First-principles data

C40 CrSi₂ [P6₂22] (uniaxial strain ∥ [112̄0]: +4.5%) was studied in HSE, where its lowest Γ-point phonon frequency excluding acoustic modes (imaginary reported as negative) equals 208.4 cm⁻¹. Within PET-MAD-S 1.6 (machine-learned potential), MoSiC2 [R3m] is found to have a lowest Γ-point phonon frequency excluding acoustic modes (imaginary reported as negative) of 175.4 cm⁻¹.